DFT results

Crystal & Symmetry & System & Theory & Result \\
\hline
(20-1)-oriented AsSb2Se2 surface & C2/m & outermost layer Sb, subsurface SbAsSe & r2SCAN+rVV10 & outer atoms move out from slab middle (Sb) -0.09 Å \\
(112)-oriented D022-Ga3Ti surface & I4/mmm & outermost layer Ga3Ti, subsurface Ga3Ti & r2SCAN meta-GGA & outer atoms move out from slab middle (Ti) -0.12 Å \\
(001)-oriented α-Bi2Pt surface & - & outermost layer Bi, subsurface Pt & r2SCAN+rVV10 & outer atoms move out from slab middle (Bi) -0.10 Å \\
(100)-oriented olivine-type Mg2S4Si surface & - & outermost layer Mg, subsurface 2 S & r2SCAN meta-GGA & outer atoms move out from slab middle (Mg) -1.46 Å \\
(101)-oriented SnTe surface & Pnma & outermost layer Sn, subsurface Sn & r2SCAN+rVV10 & outer atoms move out from slab middle (Sn) -0.69 Å \\
(100)-oriented C15 CaPt2 surface & Fd-3m & outermost layer half a plane of Pt, subsurface Ca & r2SCAN meta-GGA & outer atoms move out from slab middle (Pt) -0.18 Å \\
(001)-oriented AlGdO3 surface & Imma & outermost layer half a plane of O, subsurface O & r2SCAN meta-GGA & outer atoms move out from slab middle (O) -0.33 Å \\
(100)-oriented double perovskite Ba2NaO6Re surface & - & outermost layer half a plane of Ba, subsurface O & r2SCAN meta-GGA & outer atoms move out from slab middle (Ba) -0.44 Å \\